According to DFT-r2SCAN, the dilute limit of Rh doping in A15 NiV3 (remark: it replaces Ni; with a chemical potential of -0.68 eV for the replaced atom) has a heat of solution from its element of -1.33 eV.
According to r²SCAN and HSE06, Y2Cu2O5 (yttrium copper oxide) in #33 has a largest longitudinal e of 0.08 C/m², a largest longitudinal d of 0.2 pC/N, a largest shear d of 0.5 pC/N, a size of hydrostatic d of 0.8 pC/N, a largest longitudinal g of 2.1 mV m/N and a largest thickness coupling k2 of 0.0 %.
At the DFT-r2SCAN level, intermetallic Mn3CoRh12 in #123 shows a site moments (Co) of 2.23 μB.
At the DFT-HSE06 level, intermetallic CaAuAg3 in #107 shows a volume of 22 Å³ per atom.
According to r²SCAN+rVV10, C6H16Cl4CoN2 in #15 has an electron density of states mass of 14 m_e, an effective density of conduction states at 300 K of 1.4e+21 per cm³, a distance to the next conduction band of its spin of 0.00 eV, a distance to the conduction bottom of the other spin of 2.36 eV, a hole density of states mass of 19 m_e and an effective density of valence states at 300 K of 2.2e+21 per cm³.
According to r²SCAN+rVV10, the (001) face of CaHg2Cd2O5HCl in #12 has a surface semilocal ionisation energy of 8.54 eV and a surface semilocal electron affinity of 7.46 eV.
According to DFT-r2SCAN, the (10-10) face of Ti3NbAl2C2 (titanium niobium aluminum carbide) in #156 (terminated by Al (out of TiNbAl), with 2 Ti (out of Ti2Al) and 2 C beneath) has a work function of 4.1 eV.
According to r²SCAN+rVV10 with HSE06 band edges, Sn on In's site in Ag2InAlTe4 in I-4 has a unpaired electrons (charge +1) of 0.00, a unpaired electrons (charge 0) of 1 and a unpaired electrons (charge -1) of 0.00.
At the MS-B86bl level, intermetallic LiYAuAl in #216 shows a volume of 19 Å³ per atom.
Experimentally, SiC (R3m) has a band gap of 3.02 eV (15R). At the PBE0 level, 15R-silicon carbide in #160 shows a theoretical widest gap near the Fermi level of 3.603 eV and a theoretical gap between filled and empty levels of 3.603 eV.
According to DFT-r2SCAN, the (310) face of Ba4NaSb3O12 in #229 (terminated by 2 O (out of 3 O), with Ba2Sb2O2 beneath, from the bulk band edges) has a surface electron affinity of 2.9 eV.
At the r²SCAN with HSE06 band edges level, a substitutional Er impurity at the Ga site in zinc-blende gallium arsenide (optimal growth conditions for forming the defect) shows a formation energy with Fermi level in mid gap of 2.25 eV.
According to DFT-HSE06, BaP2 (barium phosphide) in #7 has a theoretical least direct gap of 1.12 eV and a theoretical band gap with spin-orbit coupling of 1.12 eV.
According to DFT-r2SCAN, Ag3SbS2Te2 in #5 has a lattice constant a of 13.39 Å, a lattice constant b of 6.069 Å, a lattice constant c of 6.151 Å, a density of 5.634 g/cm³, a mean distance to the nearest neighbour of 2.552 Å and a β of the conventional cell of 115.6 °.
According to DFT-r2SCAN, Sc2N in P63mc (+1.2% biaxial strain in the (11-20) plane) has a lowest optical phonon at the zone centre (negative if imaginary) of 53.70 cm⁻¹.
According to DFT-r2SCAN, intermetallic Hf2Sn in #62 has a field gradient Vzz (Sn) of 7.06 ×10²¹ V/m² and a field gradient's asymmetry (Sn) of 0.42.